{"formula": "Fe₂Zr₃", "sg": "#123", "xc": "DFT (r2SCAN)", "cell volume (Z = 2) [Å³]": 176.3}